When rhombohedral MgRh3Ge7 (R-3c) is calculated with DFT-r2SCAN, the Rh 4d orbital occupancy per atom is 8.4, the band center ε_4d − E_F of occupied Rh states is -3.06 eV, the Ge 4s orbital occupancy per atom is 1.5, the band center ε_4s − E_F of occupied Ge states is -8.46 eV, the Ge 4p orbital occupancy per atom is 2.6 and the band center ε_4p − E_F of occupied Ge states is -4.01 eV.
When rhombohedral NiAsO2 (R-3m) is calculated with r2SCAN+U, the O 2p orbital occupancy per atom is 5.0 and the band center ε_2p − E_F of occupied O states is -4.06 eV.
When monoclinic C6H2Br2ClF (P21/c) is calculated with r2SCAN+rVV10, the Cl 3p orbital occupancy per atom is 5.0, the chlorine 3p band centre (filled states only, valence band top at zero) is -3.21 eV, the F 2p orbital occupancy per atom is 5.2 and the fluorine 2p band centre (filled states only, valence band top at zero) is -5.71 eV.
We ran DFT-r2SCAN on cubic Nb6RuIn (Pm-3) and found that its In 5p orbital occupancy per atom is 2.3 and its band center ε_5p − E_F of occupied In states is -2.91 eV.
When orthorhombic W2MoAl (Ama2) is calculated with DFT-r2SCAN, the W 5d orbital occupancy per atom is 5.0, the band center ε_5d − E_F of occupied W states is -2.92 eV, the Mo 4d orbital occupancy per atom is 5.3, the band center ε_4d − E_F of occupied Mo states is -2.85 eV, the Al 3p orbital occupancy per atom is 2.3 and the band center ε_3p − E_F of occupied Al states is -3.65 eV.
When hexagonal Zr6CrTe2 (P-62m) is calculated with DFT-r2SCAN, the Te 5p orbital occupancy per atom is 4.2 and the band center ε_5p − E_F of occupied Te states is -5.12 eV.
When cubic cobalt digermanide (CoGe2) (Fm-3m) is calculated with DFT-r2SCAN, the Co 3d orbital occupancy per atom is 8.1, the band center ε_3d − E_F of occupied Co states is -1.67 eV, the Ge 4s orbital occupancy per atom is 1.4, the band center ε_4s − E_F of occupied Ge states is -8.90 eV, the Ge 4p orbital occupancy per atom is 2.7 and the band center ε_4p − E_F of occupied Ge states is -4.15 eV.
We ran DFT-r2SCAN on monoclinic Ba2Pd6SnSb (C2/m) and found that its Ba 5p orbital occupancy per atom is 6.0, its band center ε_5p − E_F of occupied Ba states is -13.65 eV, its Pd 4d orbital occupancy per atom is 9.5, its band center ε_4d − E_F of occupied Pd states is -2.75 eV, its Sn 5s orbital occupancy per atom is 1.4 and its band center ε_5s − E_F of occupied Sn states is -8.04 eV.
We ran DFT-r2SCAN on orthorhombic LaPd2Cu (Pnma) and found that its La 5d orbital occupancy per atom is 2.1, its band center ε_5d − E_F of occupied La states is -2.77 eV, its La 4f orbital occupancy per atom is 0.2, its band center ε_4f − E_F of occupied La states is -2.41 eV, its Pd 4d orbital occupancy per atom is 9.3 and its band center ε_4d − E_F of occupied Pd states is -2.98 eV.
We ran r2SCAN+U on orthorhombic CaCuPu2O8 (Cmmm) and found that its Cu 3d orbital occupancy per atom is 9.2, its copper 3d band centre (filled states only, valence band top at zero) is -2.03 eV, its Pu 6d orbital occupancy per atom is 1.5, its plutonium 6d band centre (filled states only, valence band top at zero) is -3.72 eV, its Pu 5f orbital occupancy per atom is 4.7 and its plutonium 5f band centre (filled states only, valence band top at zero) is -1.98 eV.
We ran DFT-r2SCAN on monoclinic Mg8PtCu2 (C2/m) and found that its Pt 5d orbital occupancy per atom is 9.5, its band center ε_5d − E_F of occupied Pt states is -3.41 eV, its Cu 3d orbital occupancy per atom is 9.9 and its band center ε_3d − E_F of occupied Cu states is -3.20 eV.
We ran r2SCAN+rVV10 on triclinic C12H11AgF3N3O3S2 (P-1) and found that its Ag 4d orbital occupancy per atom is 9.8, its silver 4d band centre (filled states only, valence band top at zero) is -2.05 eV, its C 2p orbital occupancy per atom is 2.6, its carbon 2p band centre (filled states only, valence band top at zero) is -5.47 eV, its O 2p orbital occupancy per atom is 4.8 and its oxygen 2p band centre (filled states only, valence band top at zero) is -3.57 eV.
When tetragonal Sr5InGe2 (I4/mcm) is calculated with DFT-r2SCAN, the Ge 4p orbital occupancy per atom is 4.0 and the band center ε_4p − E_F of occupied Ge states is -1.35 eV.
When orthorhombic Sr5P9 (Fdd2) is calculated with DFT-r2SCAN, the P 3p orbital occupancy per atom is 4.0 and the band center ε_3p − E_F of occupied P states is -3.38 eV.
When tetragonal Ba2Ca2P2O (I4/mmm) is calculated with r2SCAN+rVV10, the Ba 5p orbital occupancy per atom is 6.0, the barium 5p band centre (filled states only, valence band top at zero) is -13.05 eV, the P 3p orbital occupancy per atom is 4.9, the phosphorus 3p band centre (filled states only, valence band top at zero) is -1.09 eV, the O 2p orbital occupancy per atom is 5.4 and the oxygen 2p band centre (filled states only, valence band top at zero) is -3.29 eV.
When tetragonal Ba3SiS5 (I4/mcm) is calculated with r2SCAN+rVV10, the Ba 5p orbital occupancy per atom is 6.0, the barium 5p band centre (filled states only, valence band top at zero) is -12.32 eV, the Si 3p orbital occupancy per atom is 2.3, the S 3p orbital occupancy per atom is 5.2 and the sulfur 3p band centre (filled states only, valence band top at zero) is -2.08 eV.
When hexagonal ScTaN2 (P63/mmc) is calculated with DFT-r2SCAN, the Sc 3d orbital occupancy per atom is 1.5, the band center ε_3d − E_F of occupied Sc states is -5.22 eV, the Ta 5d orbital occupancy per atom is 3.3, the band center ε_5d − E_F of occupied Ta states is -4.39 eV, the N 2p orbital occupancy per atom is 4.2 and the band center ε_2p − E_F of occupied N states is -5.70 eV.
When triclinic Ta6S (P-1) is calculated with DFT-r2SCAN, the Ta 5d orbital occupancy per atom is 4.0, the band center ε_5d − E_F of occupied Ta states is -2.18 eV, the S 3p orbital occupancy per atom is 4.3 and the band center ε_3p − E_F of occupied S states is -6.95 eV.
We ran r2SCAN+rVV10 on triclinic C10H18N8O14U (P-1) and found that its O 2p orbital occupancy per atom is 4.4, its oxygen 2p band centre (filled states only, valence band top at zero) is -3.14 eV, its N 2p orbital occupancy per atom is 2.5, its nitrogen 2p band centre (filled states only, valence band top at zero) is -6.66 eV, its H 1s orbital occupancy per atom is 0.7 and its hydrogen 1s band centre (filled states only, valence band top at zero) is -5.59 eV.
We ran DFT-r2SCAN on monoclinic LaNiPtSn2 (P21/m) and found that its Pt 5d orbital occupancy per atom is 9.0, its band center ε_5d − E_F of occupied Pt states is -3.72 eV, its Sn 5s orbital occupancy per atom is 1.4, its band center ε_5s − E_F of occupied Sn states is -7.88 eV, its Sn 5p orbital occupancy per atom is 2.8 and its band center ε_5p − E_F of occupied Sn states is -3.24 eV.
We ran DFT-r2SCAN on D8m pentavanadium trisilicide and found that its V 3d orbital occupancy per atom is 4.1, its band center ε_3d − E_F of occupied V states is -1.81 eV, its Si 3p orbital occupancy per atom is 3.1 and its band center ε_3p − E_F of occupied Si states is -3.74 eV.
We ran DFT-r2SCAN on NiPd2Cu (P4/mmm) and found that its Ni 3d orbital occupancy per atom is 8.7, its band center ε_3d − E_F of occupied Ni states is -1.72 eV, its Pd 4d orbital occupancy per atom is 9.4, its band center ε_4d − E_F of occupied Pd states is -2.96 eV, its Cu 3d orbital occupancy per atom is 9.8 and its band center ε_3d − E_F of occupied Cu states is -2.29 eV.
We ran DFT-r2SCAN on rhombohedral Ba2CuZn6Ga (R-3m) and found that its Ga 4s orbital occupancy per atom is 1.6, its band center ε_4s − E_F of occupied Ga states is -6.22 eV, its Ga 4p orbital occupancy per atom is 3.6 and its band center ε_4p − E_F of occupied Ga states is -2.37 eV.
When tetragonal Ti5CuSb2 (I4/mcm) is calculated with DFT-r2SCAN, the Sb 5p orbital occupancy per atom is 3.8 and the band center ε_5p − E_F of occupied Sb states is -3.81 eV.
We ran DFT-r2SCAN on orthorhombic Fe6Co5Ir (Immm) and found that its Fe 3d orbital occupancy per atom is 6.6, its band center ε_3d − E_F of occupied Fe states is -3.69 eV, its Co 3d orbital occupancy per atom is 7.8, its band center ε_3d − E_F of occupied Co states is -3.03 eV, its Ir 5d orbital occupancy per atom is 8.2 and its band center ε_5d − E_F of occupied Ir states is -3.72 eV.
We ran DFT-r2SCAN on Ni8GaGe2 (C2/m) and found that its Ge 4s orbital occupancy per atom is 1.5, its band center ε_4s − E_F of occupied Ge states is -9.94 eV, its Ge 4p orbital occupancy per atom is 3.1 and its band center ε_4p − E_F of occupied Ge states is -4.77 eV.
We ran DFT-r2SCAN on tetragonal MgCo5Ga4 (P4/mmm) and found that its Co 3d orbital occupancy per atom is 8.0, its band center ε_3d − E_F of occupied Co states is -1.78 eV, its Ga 4s orbital occupancy per atom is 1.1, its band center ε_4s − E_F of occupied Ga states is -7.61 eV, its Ga 4p orbital occupancy per atom is 2.4 and its band center ε_4p − E_F of occupied Ga states is -4.42 eV.
We ran DFT-r2SCAN on monoclinic Na2CaGe6O14 (C2) and found that its Ge 4s orbital occupancy per atom is 0.6, its germanium 4s band centre (filled states only, valence band top at zero) is -7.46 eV, its Ge 4p orbital occupancy per atom is 1.0, its germanium 4p band centre (filled states only, valence band top at zero) is -4.27 eV, its O 2p orbital occupancy per atom is 5.0 and its oxygen 2p band centre (filled states only, valence band top at zero) is -2.45 eV.
We ran r2SCAN+rVV10 on monoclinic C4H14Cl4N2Pd (P21/c) and found that its C 2p orbital occupancy per atom is 3.0, its carbon 2p band centre (filled states only, valence band top at zero) is -5.54 eV, its Cl 3p orbital occupancy per atom is 5.5 and its chlorine 3p band centre (filled states only, valence band top at zero) is -2.61 eV.
We ran r2SCAN+rVV10 on orthorhombic MgCd2MnTe4 (Pmm2) and found that its Cd 4d orbital occupancy per atom is 10, its cadmium 4d band centre (filled states only, valence band top at zero) is -8.12 eV, its Mn 3d orbital occupancy per atom is 5.4, its manganese 3d band centre (filled states only, valence band top at zero) is -2.77 eV, its Te 5s orbital occupancy per atom is 1.9 and its tellurium 5s band centre (filled states only, valence band top at zero) is -10.58 eV.
When trigonal YSiBO5 (P3121) is calculated with DFT-r2SCAN, the O 2p orbital occupancy per atom is 5.0 and the oxygen 2p band centre (filled states only, valence band top at zero) is -3.48 eV.
When trigonal Sr3Pd2Pt2Ga4 (P-3m1) is calculated with DFT-r2SCAN, the Ga 4p orbital occupancy per atom is 2.2 and the band center ε_4p − E_F of occupied Ga states is -2.73 eV.